Computed values

| Crystal | Space group | Case | Theory | Result |
|---|---|---|---|---|
| Sc<sub>3</sub>PdNi<sub>2</sub> | P4/mmm | - | PBEsol+DMFT | electronic heat capacity coefficient γ 9.276 mJ/(mol K²) |
| K2NiF4-type Sr<sub>2</sub>VO<sub>4</sub> | - | +2% biaxial strain parallel to (001) | PBEsol+DMFT | electronic heat capacity coefficient γ 36.351 mJ/(mol K²) |
| ZrTiNb<sub>14</sub> | Cmmm | - | r²SCAN | energy above hull 34 meV/atom; cohesive energy 6.24 eV/atom; states at Fermi level 1.48 per eV per atom; unenhanced Sommerfeld coefficient 55.7 mJ/(mol K²); density 8.20 g/cm³ |
| V<sub>5</sub>Se<sub>4</sub> | C2/m | - | r²SCAN | vibrational entropy (50 K) 18.0 J/(mol K); vibrational entropy (100 K) 76.5 J/(mol K); vibrational entropy (200 K) 189.0 J/(mol K); vibrational entropy (298 K) 269.1 J/(mol K); vibrational entropy (600 K) 420.3 J/(mol K); vibrational entropy (1000 K) 533.7 J/(mol K) |
| Ba7Cl2F12 | P-6 | - | r²SCAN | vibrational entropy (50 K) 76 J/(mol K); vibrational entropy (100 K) 237 J/(mol K); vibrational entropy (200 K) 512 J/(mol K); vibrational entropy (298 K) 701 J/(mol K); vibrational entropy (600 K) 1054 J/(mol K); vibrational entropy (1000 K) 1319 J/(mol K) |
| Sc8RhAg2 | C2/m | - | r²SCAN | energy above hull 16 meV/atom; cohesive energy 4.25 eV/atom; states at Fermi level 0.48 per eV per atom; unenhanced Sommerfeld coefficient 12.5 mJ/(mol K²); density 4.76 g/cm³ |
| CaAl<sub>2</sub>C<sub>2</sub> | P-3m1 | - | r²SCAN | isochoric heat capacity (50 K) 4.5 J/(mol K); isochoric heat capacity (100 K) 25.5 J/(mol K); isochoric heat capacity (200 K) 66.0 J/(mol K); isochoric heat capacity (298 K) 89.5 J/(mol K); isochoric heat capacity (600 K) 114.0 J/(mol K); isochoric heat capacity (1000 K) 120.5 J/(mol K) |
| La6Pd13Zn4 | Im-3m | - | r²SCAN | energy above hull 0.0 meV/atom; cohesive energy 4.42 eV/atom; states at Fermi level 0.39 per eV per atom; unenhanced Sommerfeld coefficient 20.9 mJ/(mol K²); density 8.98 g/cm³ |
| Ti<sub>2</sub>Zn<sub>3</sub>Al<sub>3</sub> | Pmmm | - | PBEsol+DMFT | electronic heat capacity coefficient γ 8.064 mJ/(mol K²) |
| Nd2As4O9 | P-1 | - | r²SCAN | isochoric heat capacity (50 K) 66 J/(mol K); isochoric heat capacity (100 K) 146 J/(mol K); isochoric heat capacity (200 K) 242 J/(mol K); isochoric heat capacity (298 K) 292 J/(mol K); isochoric heat capacity (600 K) 348 J/(mol K); isochoric heat capacity (1000 K) 364 J/(mol K) |
| Zr<sub>2</sub>AlSi | Amm2 | - | r²SCAN, quasi-harmonic to first order, at constant pressure, with the electrons' part, if any | heat capacity at constant pressure at 300 K by r2SCAN 90.8 J/(mol K) |
| thiospinel magnesium thiochromite (MgCr2S4) | - | - | r²SCAN | isochoric heat capacity (50 K) 18.9 J/(mol K); isochoric heat capacity (100 K) 68.6 J/(mol K); isochoric heat capacity (200 K) 130.2 J/(mol K); isochoric heat capacity (298 K) 151.9 J/(mol K); isochoric heat capacity (600 K) 168.7 J/(mol K); isochoric heat capacity (1000 K) 172.2 J/(mol K) |